Computed values

SrB₂O₃F₂ [P31m, No. 157]
functional: DFT-r2SCAN
cell volume (8 atoms): 78.64 Å³
volume per atom: 9.830 Å³

MoWPt4Ni3 [Cm]
functional: DFT-r2SCAN
cell volume: 246.2 Å³
number of formula units Z: 2

K₃CoO₄ [I4̄2m, No. 121]
functional: r2SCAN+U
cell volume: 288.0 Å³
number of atoms in the cell: 16
volume per atom: 18.00 Å³

GaAl₂As₃ [P6₃mc, No. 186]
functional: DFT-HSE06
cell volume (Z = 2): 274.5 Å³

TiHfW2N4 [Pmm2]
functional: DFT-PBEsol
cell volume: 82.24 Å³
number of atoms in the cell: 8

Sc2ZnS [P63/mmc]
functional: DFT-r2SCAN
cell volume (8 atoms): 154.7 Å³
volume per atom: 19.34 Å³

HfNi₃ [P6₃/mmc, No. 194]
functional: SevenNet-0 (machine-learned potential)
cell volume: 102.9 Å³
number of atoms in the cell: 8

chromium gallium carbide MAX phase
functional: DFT-PBEsol
cell volume: 85.94 Å³
number of atoms in the cell: 8